Calculations on hexagonal ordered Sr0.5Ca0.5Te (P63/mmc) with r2SCAN+rVV10 yield a Vzz at the Sr nucleus of -2.91 ×10²¹ V/m², a η of the EFG at Sr of 0.00, a magnitude of the Sr quadrupole coupling constant of 21.5 MHz, a max. NQR freq. (Sr) of 3.58 MHz, a Vzz at the Ca nucleus of 0.118 ×10²¹ V/m² and a η of the EFG at Ca of 0.00.
Calculations on tetragonal Zr2IrAu (P4/mmm) with r2SCAN yield a Vzz at the Zr nucleus of -0.69 ×10²¹ V/m², a η of the EFG at Zr of 0.00, a magnitude of the Zr quadrupole coupling constant of 2.92 MHz and a max. NQR freq. (Zr) of 0.877 MHz.